DFT results

[MACE-MPA-0 (machine-learned potential)] HgInNO (Pmc21): cell volume (Z = 2) = 138.7 Å³
[HSE06] Li2TiTeO6 (Pnn2): unit cell volume = 208.0 Å³, number of formula units Z = 2